[DFT (r2SCAN)] Ag₃GeP₇ (No. 11), at 300 K: cubic force at classical thermal amplitudes (% of harmonic) = 18, percent of heat-carrying phonon scattering due to four-phonon processes = 12, percentage contribution of tunneling to thermal conductivity = 6
[r²SCAN+SOC] YScCu2Ga2 (P-3m1), In substituting for Ga, 1 in 12: near-Fermi-level density of states (DOS, window half-width ≈ 0.4 eV) = 0.470 states/eV per atom
[DFT (r2SCAN)] PdAgAu₁₄ (No. 38): ρ × λ (worst axis) = 12.9 ×10⁻¹⁶ Ω m²
[DFT (PBEsol)] RuIr₂Ag (No. 156): lowest optical phonon frequency at Γ (imaginary shown as negative) = 62.31 cm⁻¹
[DFT (r2SCAN)] Na2C2 (I41/acd): enthalpy of formation = 0.11 eV/atom [measured: formation enthalpy = 4.1 kcal/mol, or 0.0444 eV/atom]
[r²SCAN+rVV10, for the best-conducting or the mean polarisation] In₄Bi₃As (No. 221) (remark: above a zero of ε1 at 1.23 eV that is too damped to count): Epl of the lowest plasmon mode (best-conducting or average polarization) = 13.48 eV
[r²SCAN+rVV10] Na₃PbTe (No. 166): volume = 31.4 Å3/atom
[r²SCAN+rVV10] Ru₃NiSi₂ (No. 115): near-Fermi-level density of states (DOS, window half-width ≈ 0.2 eV) = 0.970 states/eV per atom